## Ca2Pd5As2 (P4/mmm)
DFT (r2SCAN) results
absorptive part of the interband relative permittivity at 3 eV: 8.8
absorptive part of the interband relative permittivity at 5 eV: 4.8

## Ta3V3Sb2 (R32, no. 155)
DFT (r2SCAN) results
absorptive part of the interband relative permittivity at 0.5 eV: 79
absorptive part of the interband relative permittivity at 0.75 eV: 50
absorptive part of the interband relative permittivity at 1 eV: 37
absorptive part of the interband relative permittivity at 1.25 eV: 36
absorptive part of the interband relative permittivity at 1.5 eV: 35
absorptive part of the interband relative permittivity at 2 eV: 30

## La4Ir3Ga (Pmm2, no. 25)
DFT (r2SCAN) results
absorptive part of the interband relative permittivity at 3 eV: 14
absorptive part of the interband relative permittivity at 5 eV: 8.5

## Sr2Pt3AgZn4 (P-4m2, no. 115)
DFT (r2SCAN) results
absorptive part of the interband relative permittivity at 3 eV: 9.0
absorptive part of the interband relative permittivity at 5 eV: 3.8

## Mg8Pt2Zn (Immm, no. 71)
DFT (r2SCAN) results
absorptive part of the interband relative permittivity at 3 eV: 9.0
absorptive part of the interband relative permittivity at 5 eV: 2.6

## Ti3CuO (Cmcm)
DFT (r2SCAN) results
absorptive part of the interband relative permittivity at 3 eV: 13
absorptive part of the interband relative permittivity at 5 eV: 6.4

## InZr4Se8 (R-3m)
r2SCAN+rVV10 results
absorptive part of the interband relative permittivity at 3 eV: 5.2
absorptive part of the interband relative permittivity at 5 eV: 9.3

## MgHfCoPt (F-43m, no. 216)
DFT (r2SCAN) results
absorptive part of the interband relative permittivity at 0.5 eV: 58
absorptive part of the interband relative permittivity at 0.75 eV: 19
absorptive part of the interband relative permittivity at 1 eV: 14
absorptive part of the interband relative permittivity at 1.25 eV: 14
absorptive part of the interband relative permittivity at 1.5 eV: 19
absorptive part of the interband relative permittivity at 2 eV: 18